Calculated properties

Task: estimate the DFT (r2SCAN) result for orthorhombic Rh6Ni5V [Immm].
Answer: field gradient Vzz (V) 0.56 ×10²¹ V/m², field gradient's asymmetry (V) 0.05, quadrupole coupling size (V) 0.710 MHz and highest NQR line (V) 0.152 MHz